formula  space group  case  theory  formation energy [eV per atom]
WAlSi  Fdd2  -  r2SCAN  -0.23
Y$_5$GeTe$_4$  I4/m  -  r²SCAN+rVV10  -1.54
YAuSTe  R$\bar{3}$m  -  PBEsol  -1.08
MgGaAlSe$_2$TeS  P1  P1 ordering, 67% unlike pairs  PET-MAD-S 1.6 (machine-learned potential)  -0.99